{"compound": "C₁₆H₁₂FeO₂Se", "space_group": "P1̄, #2", "method": "r²SCAN+rVV10", "volume of the unit cell (Z = 2) [Å³]": 686.1}
{"compound": "GaB₃N₂P₂", "space_group": "Pmm2, #25", "method": "PBE+D3(BJ)", "volume of the unit cell [Å³]": 103.8, "number of formula units Z": 1}
{"compound": "PtPdCo₂Ge₄", "space_group": "Pm, #6", "method": "GGA-PBE", "volume of the unit cell [Å³]": 120.2, "number of formula units Z": 1, "volume per atom [Å³]": 15.03}
{"compound": "MgGa5", "space_group": "R32", "method": "HISS", "volume of the unit cell (hexagonal axes) [Å³]": 331.7, "number of atoms in the cell": 18}
{"compound": "Ga3AlP3As", "space_group": "R3m", "method": "PET-OMat-S (machine-learned potential)", "volume of the unit cell (hexagonal axes) [Å³]": 517.0, "number of formula units Z": 3}
{"compound": "Mg₂ZnO₃", "space_group": "P3̄m1, #164", "method": "DFT-LDA", "volume of the unit cell (Z = 1) [Å³]": 54.91, "volume per atom [Å³]": 9.151}
{"compound": "ZnNiP", "space_group": "P4/nmm, #129", "method": "HSE", "volume of the unit cell (6 atoms) [Å³]": 78.42}
{"compound": "Fe₈Co₁₆Sn₇B", "space_group": "Fm3̄m, #225", "method": "GGA-PBEsol", "volume of the unit cell (Z = 4) [Å³]": 1582}
{"compound": "LuF₃", "space_group": "R3̄c, #167", "method": "r²SCAN+U+rVV10", "volume of the unit cell (hexagonal axes, 24 atoms) [Å³]": 388.6}
{"compound": "Ti₆ScInN₂", "space_group": "P4/mmm, #123", "method": "PET-OMAD-S (machine-learned potential)", "volume of the unit cell (10 atoms) [Å³]": 145.2}
{"compound": "Au₃In", "space_group": "I4/mmm, #139", "method": "r²SCAN+SOC", "volume of the unit cell (16 atoms) [Å³]": 291.2, "volume per atom [Å³]": 18.20}
{"compound": "CsTi4Ge2Si2Te4", "space_group": "C222", "method": "r²SCAN", "volume of the unit cell (26 atoms) [Å³]": 659.1}
{"compound": "CrHfF6", "space_group": "I4/mmm", "method": "r²SCAN+U", "volume of the unit cell [Å³]": 276.6, "number of atoms in the cell": 16}
{"compound": "IrCo6Ni5", "space_group": "Immm", "method": "PET-OMat-S (machine-learned potential)", "volume of the unit cell [Å³]": 269.0, "number of formula units Z": 2}
{"compound": "FePdAl2", "space_group": "Pm-3m", "method": "r²SCAN", "volume of the unit cell [Å³]": 207.5, "number of atoms in the cell": 16}
{"compound": "CdCu₆In", "space_group": "P6̄m2, #187", "method": "r²SCAN+D3(BJ)", "volume of the unit cell (8 atoms) [Å³]": 107.3}
{"compound": "HfZr₂SnO₈", "space_group": "C222, #21", "method": "r²SCAN", "volume of the unit cell [Å³]": 338.6, "number of formula units Z": 2}
{"compound": "Ti3Sn", "space_group": "Pm-3m", "method": "WC", "volume of the unit cell [Å³]": 69.66, "number of formula units Z": 1}
{"compound": "CsSbO₂", "space_group": "C2/c, #15", "method": "BLYP+D3", "remark": "doubtful: it relaxed to a cell whose proportions differ from the given one's by over 8%", "volume of the unit cell (16 atoms) [Å³]": 410.6}
{"compound": "MgAgCl₃", "space_group": "R3̄, #148", "method": "HSE", "volume of the unit cell (hexagonal axes) [Å³]": 684.5, "number of formula units Z": 6}
{"compound": "Rb₂Ca₂Si₂O₇", "space_group": "P3̄1m, #162", "method": "r²SCAN+rVV10", "volume of the unit cell (Z = 1) [Å³]": 178.8, "volume per atom [Å³]": 13.75}
{"compound": "Cu₃ScO₃", "space_group": "Pccm, #49", "method": "r²SCAN", "volume of the unit cell (42 atoms) [Å³]": 569.5}
{"compound": "La₄RuPb₂", "space_group": "I4̄2d, #122", "method": "r²SCAN", "volume of the unit cell [Å³]": 893.8, "number of atoms in the cell": 28}
{"compound": "Al₃P₂Sb", "space_group": "Imm2, #44", "method": "DFT-LDA", "volume of the unit cell (Z = 2) [Å³]": 269.8}
{"compound": "MoO₃", "space_group": "Cc, #9", "method": "r²SCAN+rVV10", "volume of the unit cell [Å³]": 542.4, "number of atoms in the cell": 32}
{"compound": "AuCrO2", "space_group": "P63/mmc", "method": "HISS", "remark": "not the ground state", "volume of the unit cell [Å³]": 95.49, "number of formula units Z": 2}
{"compound": "NiAs-type IrSn", "space_group": "P6₃/mmc, #194", "method": "AM05", "volume of the unit cell [Å³]": 76.50, "number of formula units Z": 2}
{"compound": "RaSrTa2O7", "space_group": "Immm", "method": "r²SCAN", "volume of the unit cell (44 atoms) [Å³]": 652.1, "volume per atom [Å³]": 14.82}
{"compound": "CoNiAl4", "space_group": "P4/nmm", "method": "GGA-PBE", "volume of the unit cell (Z = 2) [Å³]": 182.3}
{"compound": "MgBe₂Se₃", "space_group": "Cmc2₁, #36", "method": "HSE", "volume of the unit cell [Å³]": 474.0, "number of atoms in the cell": 24, "volume per atom [Å³]": 19.75}
{"compound": "BAlN₂", "space_group": "R3̄m, #166", "method": "DFT-LDA", "volume of the unit cell (hexagonal axes) [Å³]": 79.28, "number of formula units Z": 3}
{"compound": "Hg₃ZnTe₄", "space_group": "Pm, #6", "method": "Stillinger-Weber (force field)", "volume of the unit cell (8 atoms) [Å³]": 258.1}